Compound, Symmetry, System, Functional, Remark, Result
V₆NS₂, "C2/m, #12", -, r2SCAN meta-GGA, -, volume per atom 11.8 Å³ per atom
ScPd2In4, P4/mmm, "(100) surface, ending in half a plane of PdIn2 over ScPdIn2", r2SCAN meta-GGA, -, E_vac − EF 4.01 eV
In₃GaP₄, "R3̄m, #166", at 1.5 GPa, DFT (PBEsol), doubtful, density of states within about 0.2 eV of the Fermi energy 0.468 states/eV per atom
ZnHg2TeSSe, P21, -, HSE06 hybrid DFT, -, calculated Eg (direct) 0.851 eV